r2SCAN run on BaMgO2 (barium magnesium oxide) (space group R-3m, no. 166) finished: total spin moment = 0.00 μB/formula unit
PBE+U run on SrVCr2O7 (space group Pmmn) (remark: another spin order may be lower) finished: magnetic moment = 5.00 μB/formula unit
r2SCAN run on CsTiBr3 (space group Cmcm) finished: net moment per formula unit = 0.00 μB
PBEsol run on Tl2MnCl2Br4 (space group I4/mmm, no. 139) (remark: other calculations of this phase find no net moment) finished: net moment = 3.00 μB per formula unit
r²SCAN+U run on K3NpCl6 (potassium neptunium chloride) (space group P21/c, no. 14) finished: magnetic moment = 4.0 μB/formula unit
r2SCAN run on Co2InSe2 (cobalt indium selenide) (space group I4/mmm, no. 139) finished: total spin moment = 0.00 μB/formula unit
SOGGA run on TaTiMn4B2 (tantalum titanium manganese boride) (space group Amm2, no. 38) (remark: another spin order may be lower) finished: magnetic moment = 1.06 μB/formula unit
r²SCAN+U run on MnTiMoO6 (manganese titanium molybdenum oxide) (space group P42nm, no. 102) finished: total spin moment = 5.00 μB per formula unit
r2SCAN run on RuOs2O6 (ruthenium osmium oxide) (space group P42/mnm, no. 136) (remark: the magnetic order is undecided) finished: magnetic moment = 0.10 μB per formula unit
HSE06 run on AlB2-type plutonium diboride (remark: not the ground state) finished: net magnetic moment = 4.65 μB/formula unit
LDA run on W-Co compound WCo2 (space group Fd-3m, no. 227) finished: magnetic moment = 0.00 μB per formula unit
r2SCAN run on Cs2ZnCo2S4 (space group P42/nnm) finished: magnetic moment = 0.00 μB/formula unit
r2SCAN run on Sr-Pd-Ga compound SrPd2Ga2 (space group I4/mmm, no. 139) finished: net magnetic moment per formula unit = 0.00 μB
PBE0+D3(BJ)-ATM run on VZr2NbO8 (vanadium zirconium niobium oxide) (space group I-4, no. 82) (remark: another spin order may be lower) finished: net magnetic moment per formula unit = 2.00 μB
r2SCAN run on Co-Fe-Ni compound Co4FeNi3 (space group Im-3m, no. 229) (remark: another spin order may be lower) finished: net moment = 12.67 μB per formula unit
WC run on TiVO3 (titanium vanadium oxide) (space group R-3, no. 148) finished: net moment = 0.00 μB per formula unit
r2SCAN run on Ca-Cu-Zn compound Ca3Cu4Zn4 (space group I-43m, no. 217) finished: net moment = 0.00 μB/formula unit
r2SCAN run on Y3Co4Si4 (yttrium cobalt silicide) (space group Immm, no. 71) finished: net magnetic moment per formula unit = 1.50 μB
r2SCAN run on V6PdPt (space group Pm-3) finished: total spin moment = 0.00 μB per formula unit
HSE06 run on silver diphosphide (space group P21/c, no. 14) finished: total magnetic moment = 0.00 μB per formula unit
r2SCAN run on Li2MgHfS4 (lithium magnesium hafnium sulfide) (space group I-4m2, no. 119) finished: magnetic moment per formula unit = 0.00 μB
vdW-DF run on K2MnI5 (potassium manganese iodide) (space group I4mm, no. 107) finished: net magnetic moment per formula unit = 4.0 μB
r²SCAN+rVV10 run on Y2CoSe2F4 (space group Cm, no. 8) finished: total spin moment = 0.00 μB/formula unit
PBE+U run on Fe3TeO6 (space group R-3, no. 148) finished: magnetic moment = 0.00 μB/formula unit
r2SCAN run on NaGa4 (space group I4/mmm) finished: magnetic moment = 0.00 μB per formula unit
r²SCANh run on KInSe2 (space group R-3m) finished: total magnetic moment = 0.00 μB/formula unit
r2SCAN run on Ba-Pb compound BaPb2 (space group R-3m, no. 166) finished: magnetic moment per formula unit = 0.00 μB
r²SCANh run on Ca2Si2As3P (space group C2, no. 5) finished: magnetic moment = 0.00 μB/formula unit
r²SCAN+rVV10 run on KScSeS (space group R3m, no. 160) finished: total magnetic moment = 0.00 μB/formula unit
r²SCAN+rVV10 run on BaThI6 (barium thorium iodide) (space group P-31c, no. 163) finished: total magnetic moment per formula unit = 0.00 μB
LDA run on Sc(SCN)S (space group P21/m) finished: total spin moment = 0.00 μB/formula unit
r2SCAN run on Li-Mg-Cu-Ga compound LiMgCuGa (space group F-43m, no. 216) finished: total magnetic moment = 0.00 μB/formula unit